## PdPt6Sn (P4/mmm)
r2SCAN results
volume-specific absorption cross-section σ_abs/V of a small sphere in H₂O (400–700 nm): 15 μm²/μm³
volume-specific absorption cross-section σ_abs/V of a small sphere in H₂O (700–1350 nm): 4.2 μm²/μm³

## La4BiTe3 (I4/mmm)
r2SCAN+rVV10 results
volume-specific absorption cross-section σ_abs/V of a small sphere in H₂O (400–700 nm): 13 μm²/μm³
volume-specific absorption cross-section σ_abs/V of a small sphere in H₂O (700–1350 nm): 20 μm²/μm³

## Nd5Co21B4 (P6/mmm)
r2SCAN results
volume-specific absorption cross-section σ_abs/V of a small sphere in H₂O (400–700 nm): 15 μm²/μm³
volume-specific absorption cross-section σ_abs/V of a small sphere in H₂O (700–1350 nm): 4.3 μm²/μm³

## Sr2RhCu2 (Immm)
r2SCAN results
volume-specific absorption cross-section σ_abs/V of a small sphere in H₂O (400–700 nm): 23 μm²/μm³
volume-specific absorption cross-section σ_abs/V of a small sphere in H₂O (700–1350 nm): 5.2 μm²/μm³

## Gd (Cmme)
r2SCAN results
volume-specific absorption cross-section σ_abs/V of a small sphere in H₂O (400–700 nm): 24 μm²/μm³
volume-specific absorption cross-section σ_abs/V of a small sphere in H₂O (700–1350 nm): 6.2 μm²/μm³

## Zr4MnCu3 (P4/mmm)
r2SCAN results
volume-specific absorption cross-section σ_abs/V of a small sphere in H₂O (400–700 nm): 19 μm²/μm³
volume-specific absorption cross-section σ_abs/V of a small sphere in H₂O (700–1350 nm): 6.5 μm²/μm³

## Pd7O8 (Pm-3)
r2SCAN results
volume-specific absorption cross-section σ_abs/V of a small sphere in H₂O (400–700 nm): 18 μm²/μm³
volume-specific absorption cross-section σ_abs/V of a small sphere in H₂O (700–1350 nm): 4.6 μm²/μm³

## BaPdZnGe2 (I-4m2)
r2SCAN results
volume-specific absorption cross-section σ_abs/V of a small sphere in H₂O (400–700 nm): 17 μm²/μm³
volume-specific absorption cross-section σ_abs/V of a small sphere in H₂O (700–1350 nm): 9.5 μm²/μm³

## Ti3IrS6 (R-3)
r2SCAN results
volume-specific absorption cross-section σ_abs/V of a small sphere in H₂O (400–700 nm): 17 μm²/μm³
volume-specific absorption cross-section σ_abs/V of a small sphere in H₂O (700–1350 nm): 9.8 μm²/μm³

## BaLaCuSi3 (Fmmm)
r2SCAN results
volume-specific absorption cross-section σ_abs/V of a small sphere in H₂O (400–700 nm): 12 μm²/μm³
volume-specific absorption cross-section σ_abs/V of a small sphere in H₂O (700–1350 nm): 5.4 μm²/μm³

## MnIrAl2 (I4/mmm)
r2SCAN results
volume-specific absorption cross-section σ_abs/V of a small sphere in H₂O (400–700 nm): 15 μm²/μm³
volume-specific absorption cross-section σ_abs/V of a small sphere in H₂O (700–1350 nm): 5.3 μm²/μm³

## CaPdPtGe2 (P4/nmm)
r2SCAN results
volume-specific absorption cross-section σ_abs/V of a small sphere in H₂O (400–700 nm): 32 μm²/μm³
volume-specific absorption cross-section σ_abs/V of a small sphere in H₂O (700–1350 nm): 4.2 μm²/μm³

## Pd2Ag2Bi (C2/m)
r2SCAN results
volume-specific absorption cross-section σ_abs/V of a small sphere in H₂O (400–700 nm): 20 μm²/μm³
volume-specific absorption cross-section σ_abs/V of a small sphere in H₂O (700–1350 nm): 4.9 μm²/μm³

## Ca4Zn (I4/mmm)
r2SCAN results
volume-specific absorption cross-section σ_abs/V of a small sphere in H₂O (400–700 nm): 63 μm²/μm³
volume-specific absorption cross-section σ_abs/V of a small sphere in H₂O (700–1350 nm): 5.4 μm²/μm³

## MgRh2PdB (P4/mmm)
r2SCAN results
volume-specific absorption cross-section σ_abs/V of a small sphere in H₂O (400–700 nm): 15 μm²/μm³
volume-specific absorption cross-section σ_abs/V of a small sphere in H₂O (700–1350 nm): 3.8 μm²/μm³

## Ho4FeGa12 (Im-3m)
r2SCAN results
volume-specific absorption cross-section σ_abs/V of a small sphere in H₂O (400–700 nm): 11 μm²/μm³
volume-specific absorption cross-section σ_abs/V of a small sphere in H₂O (700–1350 nm): 3.7 μm²/μm³

## SrBi(BO3)2 (C2/c)
r2SCAN results
volume-specific absorption cross-section σ_abs/V of a small sphere in H₂O (400–700 nm): 10 μm²/μm³
volume-specific absorption cross-section σ_abs/V of a small sphere in H₂O (700–1350 nm): 9.2 μm²/μm³

## La2AsO2 (I4/mmm)
r2SCAN results
volume-specific absorption cross-section σ_abs/V of a small sphere in H₂O (400–700 nm): 2.2 μm²/μm³
volume-specific absorption cross-section σ_abs/V of a small sphere in H₂O (700–1350 nm): 29 μm²/μm³

## Ba2Ir3CuSn4 (P-4m2)
r2SCAN results
volume-specific absorption cross-section σ_abs/V of a small sphere in H₂O (400–700 nm): 26 μm²/μm³
volume-specific absorption cross-section σ_abs/V of a small sphere in H₂O (700–1350 nm): 6.7 μm²/μm³

## La6C2O3N (C2/m)
r2SCAN results
volume-specific absorption cross-section σ_abs/V of a small sphere in H₂O (400–700 nm): 13 μm²/μm³
volume-specific absorption cross-section σ_abs/V of a small sphere in H₂O (700–1350 nm): 12 μm²/μm³

## Mg2CuAg (Fm-3m)
r2SCAN results
volume-specific absorption cross-section σ_abs/V of a small sphere in H₂O (400–700 nm): 12 μm²/μm³
volume-specific absorption cross-section σ_abs/V of a small sphere in H₂O (700–1350 nm): 3.1 μm²/μm³

## Sc3Pt2Ga4 (C2/m)
r2SCAN results
volume-specific absorption cross-section σ_abs/V of a small sphere in H₂O (400–700 nm): 15 μm²/μm³
volume-specific absorption cross-section σ_abs/V of a small sphere in H₂O (700–1350 nm): 4.5 μm²/μm³

## NbPtAu (Cmcm)
r2SCAN results
volume-specific absorption cross-section σ_abs/V of a small sphere in H₂O (400–700 nm): 11 μm²/μm³
volume-specific absorption cross-section σ_abs/V of a small sphere in H₂O (700–1350 nm): 4.3 μm²/μm³

## La2Cu (Cmcm)
r2SCAN results
volume-specific absorption cross-section σ_abs/V of a small sphere in H₂O (400–700 nm): 20 μm²/μm³
volume-specific absorption cross-section σ_abs/V of a small sphere in H₂O (700–1350 nm): 4.3 μm²/μm³